{"formula": "IrGa", "sg": "Pnma", "xc": "DFT (r2SCAN)", "near-Fermi-level density of states (DOS, window half-width ≈ 0.2 eV) [states/eV per atom]": 0.466}
{"formula": "Sr3TiVO7 (strontium titanium vanadium oxide)", "sg": "I4mm", "xc": "r2SCAN+U", "total magnetic moment per atom [Bohr magnetons per atom]": 0.00}